According to r2SCAN, ThB12 (thorium dodecaboride) (Fm-3m) has a smallest boron–boron separation d_min of 1.75 Å and a shortest Th–B distance of 2.83 Å.
At the LMBJ level, Al6Si5 (R-3c) (cell parameters taken from Al6Ge5) shows a harmonic mean of the directional hole effective masses of 0.389 mₑ.
According to HSE06 with spin–orbit coupling, electrons in AsS2 (P-1) has a 900 K Seebeck coefficient when doped to 1e+18 carriers per cubic centimeter of -745 μV K⁻¹, a 900 K Seebeck coefficient when doped to 1e+19 carriers per cubic centimeter of -546 μV K⁻¹, a 900 K Seebeck coefficient when doped to 1e+20 carriers per cubic centimeter of -349 μV K⁻¹ and a 900 K Seebeck coefficient when doped to 1e+21 carriers per cubic centimeter of -162 μV K⁻¹.
According to mBEEF, W substituting for Cu (W_Cu) in delafossite CuLaO2 (R-3m) (1-in-8 replacement) has a M_tot per cell of 1 μ_B.